DFT results

crystal, symmetry, case, theory, remark, enthalpy difference with respect to the Cmce structure [meV/atom]
CSe2 (carbon diselenide), "P42/mnm, No. 136", "P = 0.5 GPa, initial space group P42/mnm", r2SCAN meta-GGA, doubtful: it includes the strain energy of another functional's geometry, 20.60